Calculated properties

[r²SCAN] Ba4Zr3O10 (I4/mmm, tetragonal), neutral vacant Ba site, Wyckoff position 4e at (0, 0, 0.3), Ba-rich limit: defect formation energy = 8.61 eV
[r²SCAN] Cr4As3 (Cm, monoclinic), neutral vacant As site, 2a site (0.64, 0, 0.48), As-rich conditions: defect formation energy = 2.26 eV
[r²SCAN] double perovskite Ba2CoMoO6, neutral vacant O site, O-rich: defect formation energy = 4.22 eV
[r²SCAN+U] KV(HPO3)2 (Cmc21, orthorhombic), neutral vacant vanadium site, V-rich: defect formation energy = 7.55 eV
[r²SCAN+U] CaV3O7 (Pnma), neutral Ca vacancy, Ca-rich: defect formation energy = 7.45 eV
[r²SCAN] Ru2NbAl (Fm-3m, cubic), neutral vacant Ru site, Ru-rich: defect formation energy = 2.73 eV
[DFT-LDA] Ga6AlP4As3 (Imm2, orthorhombic), neutral As antisite on the Ga site (site 2 of 6), 28-atom cell, μ_i = μ_i(pure element) (remark: doubtful: it includes the strain energy of another functional's geometry): defect formation energy = 2.31 eV
[r²SCAN] TiAl3-type VPd3, neutral vacant vanadium site, V-rich: defect formation energy = 2.46 eV